First-principles data

Q: What does PBEsol, harmonic give for filled skutterudite LaOs4P12 [Im-3] (element: La)?
A: The La RMS thermal displacement per Cartesian direction at 298 K from PBEsol is 0.084 Å.